{"compound": "Ca2 Fe4 O12 Sb1 Y1", "space_group": "P-1", "method": "r2SCAN+U", "spin splitting between the valence band edges [eV]": 0.06, "absolute difference between majority- and minority-spin CBM energies [eV]": 0.59}